{"compound": "solid solution of 15 mol% ZnTe in MgTe, Na-doped at a level of 10^16 cm⁻³, after growth at 1000 °C with anion share 1", "method": "VASP (PBEsol with hybrid band edges)", "chemical potential excess over saturation [eV]": -1.00}